Simulation summary

La2TiS5 (lanthanum titanium sulfide) (Pnma); DFT-r2SCAN; hydrostatic bulk modulus 86.7 GPa
AgInAlSe4 (I-4); r²SCAN+rVV10; hydrostatic bulk modulus 30.7 GPa